First-principles data

With r²SCAN, we obtain for FeCoAl12 (Amm2) a superconducting gap of 0.032 meV, a London penetration depth of 66 nm, a coherence length of 2200 nm, a Sommerfeld coefficient with phonon enhancement of 15 mJ/(K² mol of formula units), a states of both spins at Fermi level of 0.33 per eV per atom and a plasma energy of 3.5 eV.
Calculations on GaZr3N2 (P63/mmc) with r²SCAN yield a superconducting gap of 0.68 meV, a gap spread of 38 %, a London penetration depth of 83 nm, a coherence length of 63 nm, a Sommerfeld coefficient with phonon enhancement of 11 mJ/(K² mol of formula units) and a states of both spins at Fermi level of 0.48 per eV per atom.
Calculations on BaAuZn2Ge (I4mm) with r²SCAN yield a superconducting gap of 0.073 meV, a London penetration depth of 49 nm, a coherence length of 1500 nm, a Sommerfeld coefficient with phonon enhancement of 5.7 mJ/(K² mol of formula units), a states of both spins at Fermi level of 0.33 per eV per atom and a plasma energy of 4.9 eV.
Calculations on Hf2Zn (I4/mmm) with PBEsol+SOC yield a superconducting gap of 0.083 meV, a London penetration depth of 57 nm, a coherence length of 740 nm, a Sommerfeld coefficient with phonon enhancement of 7.2 mJ/(K² mol of formula units), a states of both spins at Fermi level of 0.70 per eV per atom and a plasma energy of 4.2 eV.
Calculations on AgSe2 (Pnnm) with r²SCAN yield a superconducting gap of 0.16 meV, a gap spread of 66 %, a London penetration depth of 54 nm, a coherence length of 540 nm, a Sommerfeld coefficient with phonon enhancement of 4.9 mJ/(K² mol of formula units) and a states of both spins at Fermi level of 0.45 per eV per atom.